Crystal  Symmetry  Method  Result
tetragonal HoP2Ru2  I4/mmm, no. 139  DFT (r2SCAN)  principal component of the electric field gradient at the ruthenium site 0.22 ×10²¹ V/m²; electric field gradient asymmetry η at the ruthenium nucleus 0.00; modulus of the ruthenium nuclear quadrupole coupling e²Qq/h 2.46 MHz; highest pure quadrupole resonance frequency of ruthenium 0.738 MHz; principal component of the electric field gradient at the phosphorus site 3.77 ×10²¹ V/m²; electric field gradient asymmetry η at the phosphorus nucleus 0.00
monoclinic CoTaTe2  P21/c, no. 14  r2SCAN+rVV10  principal component of the electric field gradient at the cobalt site 3.48 ×10²¹ V/m²; electric field gradient asymmetry η at the cobalt nucleus 0.94; modulus of the cobalt nuclear quadrupole coupling e²Qq/h 35.4 MHz; highest pure quadrupole resonance frequency of cobalt 6.86 MHz; principal component of the electric field gradient at the tantalum site 23.6 ×10²¹ V/m²; electric field gradient asymmetry η at the tantalum nucleus 0.60
SrLaTcN4  P21/m  DFT (r2SCAN)  principal component of the electric field gradient at the strontium site -5.75 ×10²¹ V/m²; electric field gradient asymmetry η at the strontium nucleus 0.17; modulus of the strontium nuclear quadrupole coupling e²Qq/h 42.4 MHz; highest pure quadrupole resonance frequency of strontium 7.05 MHz; principal component of the electric field gradient at the lanthanum site -12.8 ×10²¹ V/m²; electric field gradient asymmetry η at the lanthanum nucleus 0.99
Ag2CuSnSe3S  Cm  r2SCAN+rVV10  principal component of the electric field gradient at the tin site -0.90 ×10²¹ V/m²; electric field gradient asymmetry η at the tin nucleus 0.86; principal component of the electric field gradient at the sulfur site 10.4 ×10²¹ V/m²; electric field gradient asymmetry η at the sulfur nucleus 0.20; modulus of the sulfur nuclear quadrupole coupling e²Qq/h 17.4 MHz; highest pure quadrupole resonance frequency of sulfur 8.76 MHz
rhombohedral LaPSSr  R3m, no. 160  r2SCAN+rVV10  principal component of the electric field gradient at the strontium site -0.62 ×10²¹ V/m²; electric field gradient asymmetry η at the strontium nucleus 0.00; modulus of the strontium nuclear quadrupole coupling e²Qq/h 4.56 MHz; highest pure quadrupole resonance frequency of strontium 0.760 MHz; principal component of the electric field gradient at the lanthanum site 3.16 ×10²¹ V/m²; electric field gradient asymmetry η at the lanthanum nucleus 0.00
orthorhombic Al9Ni2Y3  Immm, no. 71  DFT (r2SCAN)  principal component of the electric field gradient at the nickel site 1.12 ×10²¹ V/m²; electric field gradient asymmetry η at the nickel nucleus 0.43; modulus of the nickel nuclear quadrupole coupling e²Qq/h 4.40 MHz; highest pure quadrupole resonance frequency of nickel 2.27 MHz
monoclinic CCr2Si2Zr2  C2/m, no. 12  DFT (r2SCAN)  principal component of the electric field gradient at the zirconium site 1.25 ×10²¹ V/m²; electric field gradient asymmetry η at the zirconium nucleus 0.94; modulus of the zirconium nuclear quadrupole coupling e²Qq/h 5.30 MHz; highest pure quadrupole resonance frequency of zirconium 1.42 MHz; principal component of the electric field gradient at the chromium site 3.64 ×10²¹ V/m²; electric field gradient asymmetry η at the chromium nucleus 0.91
rhombohedral Bi6O12Sn  R-3, no. 148  DFT (r2SCAN)  principal component of the electric field gradient at the bismuth site 14.4 ×10²¹ V/m²; electric field gradient asymmetry η at the bismuth nucleus 0.91; modulus of the bismuth nuclear quadrupole coupling e²Qq/h 147 MHz; highest pure quadrupole resonance frequency of bismuth 22.7 MHz; principal component of the electric field gradient at the tin site 3.87 ×10²¹ V/m²; electric field gradient asymmetry η at the tin nucleus 0.00